Calculated properties

ordered Cs0.75Rb1.25Te in Pm, monoclinic by HISS+SOC -> cell volume (12 atoms) 595.2 Å³, volume per atom 49.60 Å³
SnNaN in P6_3mc, hexagonal by MACE-MPA-0+D3(BJ) (machine-learned potential) -> cell volume 103.1 Å³, number of formula units Z 2
ordered In0.6Al0.4As in I-4m2, tetragonal by DFT-r2SCAN -> cell volume (20 atoms) 522.0 Å³, volume per atom 26.10 Å³
Sn12EuNa10 in I-43m, cubic by DFT-r2SCAN -> cell volume 1417 Å³, number of atoms in the cell 46
CdHgSe2 in P3m1, trigonal by SevenNet-0 (machine-learned potential) -> cell volume 121.9 Å³, number of formula units Z 1
Mo3TaZr2 in P2/m, monoclinic by DFT-PBEsol -> cell volume 104.2 Å³, number of formula units Z 1
MgAgP in F-43m by DFT (LDA) -> cell volume 214.2 Å³, number of formula units Z 4
InAl2P3 in P3m1 by LAK -> cell volume (6 atoms) 135.9 Å³
SnTi2Ba3O9 in Pmm2, orthorhombic by DFT-PBEsol -> cell volume (15 atoms) 197.3 Å³
In6CuCo2Pd3 in R-3, rhombohedral by DFT-r2SCAN -> cell volume (hexagonal axes, 36 atoms) 680.4 Å³
MgAgF3 in R-3, rhombohedral by r2SCAN+rVV10 -> cell volume (hexagonal axes, 30 atoms) 394.2 Å³, volume per atom 13.14 Å³
ordered MgS0.25Se0.75 in R3m, rhombohedral by PET-OMat-S (machine-learned potential) -> cell volume (hexagonal axes) 623.2 Å³, number of atoms in the cell 24, volume per atom 25.97 Å³
LiI in Fm-3m by DFT-PBEsol -> cell volume 205.6 Å³, number of atoms in the cell 8
BaSrAs2 in P-6m2 by DFT (LDA) -> cell volume 126.8 Å³, number of formula units Z 1
AuMoHf2 in Fm-3m, cubic by DFT-r2SCAN -> cell volume (Z = 4) 296.5 Å³
Al3Ni2Si in P-4m2, tetragonal by DFT-r2SCAN -> cell volume (6 atoms) 85.86 Å³